Simulation summary

Within r²SCAN+rVV10, amorphous La43Al22Hf18Zr17 oxynitride with 46% N (remark: a learned potential made the glass) is found to have a Cahill minimum lattice thermal conductivity at 300 K of 0.83 W m-1 K-1, a Cahill–Pohl κ_min in the high-temperature limit of 0.91 W m-1 K-1, a longitudinal elastic wave speed of 4.95 km s⁻¹ and a transverse sound velocity of 2.54 km s⁻¹. Within r²SCAN+rVV10, Al10.6Hf10.2Y8Zr7.7O63.6 glass (remark: a learned potential made the glass) is found to have a Cahill minimum lattice thermal conductivity at 300 K of 1.0 W m-1 K-1, a Cahill–Pohl κ_min in the high-temperature limit of 1.2 W m-1 K-1, a longitudinal elastic wave speed of 5.53 km s⁻¹ and a transverse sound velocity of 2.95 km s⁻¹. Within r²SCAN+rVV10, amorphous Si65H35 at 2.146 g/cm³ (remark: a learned potential made the glass) is found to have a Cahill minimum lattice thermal conductivity at 300 K of 1.1 W m-1 K-1, a Cahill–Pohl κ_min in the high-temperature limit of 1.4 W m-1 K-1, a longitudinal elastic wave speed of 6.94 km s⁻¹ and a transverse sound velocity of 3.85 km s⁻¹. amorphous Si65Y27Al8 oxide was studied in r²SCAN+rVV10 (remark: a learned potential made the glass), where its Cahill minimum lattice thermal conductivity at 300 K equals 1.0 W m-1 K-1, its Cahill–Pohl κ_min in the high-temperature limit equals 1.2 W m-1 K-1, its longitudinal elastic wave speed equals 5.64 km s⁻¹ and its transverse sound velocity equals 3.14 km s⁻¹.